formula, symmetry, method, G [GPa], Young's modulus [GPa], Poisson ratio (ν), crystallographic density Dx [g cm⁻³], bulk modulus [GPa], universal anisotropy factor AU
Cl₂O₇Sm₂Ta₂, C2/m, r²SCAN, 63.7, 166, 0.31, 7.48, 135, 0.88
GeNbTa, Pnma, r²SCAN, 105, 269, 0.27, 11.3, 198, 0.51